First-principles data

hexagonal praseodymium sesquioxide, absolute temperature 300 K
functional: r²SCAN
lattice thermal conductivity κ$_{L}$ of an individual 100 nm crystallite along the a axis: 4.0 W m-1 K-1
intragranular κ$_{lat}$ along the b axis (grain size 100 nm): 4.0 W m-1 K-1
lattice thermal conductivity along the c axis within a single 100 nm grain: 3.5 W m-1 K-1

silver aluminum disulfide in Pna2$_{1}$, orthorhombic, absolute temperature 300 K
functional: r²SCAN
lattice thermal conductivity κ$_{L}$ of an individual 100 nm crystallite along the a axis: 0.78 W m-1 K-1
intragranular κ$_{lat}$ along the b axis (grain size 100 nm): 0.76 W m-1 K-1
lattice thermal conductivity along the c axis within a single 100 nm grain: 0.84 W m-1 K-1

La$_{3}$CuSiSe$_{7}$ in P6$_{3}$, hexagonal, absolute temperature 300 K
functional: r²SCAN+rVV10
lattice thermal conductivity κ$_{L}$ of an individual 100 nm crystallite along the a axis: 1.1 W m-1 K-1
intragranular κ$_{lat}$ along the b axis (grain size 100 nm): 1.1 W m-1 K-1
lattice thermal conductivity along the c axis within a single 100 nm grain: 1.6 W m-1 K-1

Pb2UTeO8 in P21/c, at 600 K
functional: r²SCAN
lattice thermal conductivity κ$_{L}$ of an individual 100 nm crystallite along the a axis: 1.2 W m-1 K-1
intragranular κ$_{lat}$ along the b axis (grain size 100 nm): 1.2 W m-1 K-1
lattice thermal conductivity along the c axis within a single 100 nm grain: 1.2 W m-1 K-1

α-vanadium oxysulfate, absolute temperature 300 K
functional: r²SCAN+U+rVV10
lattice thermal conductivity κ$_{L}$ of an individual 100 nm crystallite along the a axis: 12 W m-1 K-1
intragranular κ$_{lat}$ along the b axis (grain size 100 nm): 12 W m-1 K-1
lattice thermal conductivity along the c axis within a single 100 nm grain: 4.0 W m-1 K-1

Nb3SeBr7 in P3m1, at 600 K
functional: r²SCAN+rVV10
lattice thermal conductivity κ$_{L}$ of an individual 100 nm crystallite along the a axis: 2.0 W m-1 K-1
intragranular κ$_{lat}$ along the b axis (grain size 100 nm): 2.0 W m-1 K-1
lattice thermal conductivity along the c axis within a single 100 nm grain: 0.41 W m-1 K-1

KGd$_{2}$CuS$_{4}$ in Cmcm, orthorhombic, absolute temperature 300 K
functional: r²SCAN
lattice thermal conductivity κ$_{L}$ of an individual 100 nm crystallite along the a axis: 3.3 W m-1 K-1
intragranular κ$_{lat}$ along the b axis (grain size 100 nm): 1.2 W m-1 K-1
lattice thermal conductivity along the c axis within a single 100 nm grain: 1.5 W m-1 K-1

CrSb$_{3}$(PO$_{4}$)$_{6}$ in R3, rhombohedral, absolute temperature 300 K
functional: r²SCAN+U
lattice thermal conductivity κ$_{L}$ of an individual 100 nm crystallite along the a axis: 1.6 W m-1 K-1
intragranular κ$_{lat}$ along the b axis (grain size 100 nm): 1.6 W m-1 K-1
lattice thermal conductivity along the c axis within a single 100 nm grain: 1.7 W m-1 K-1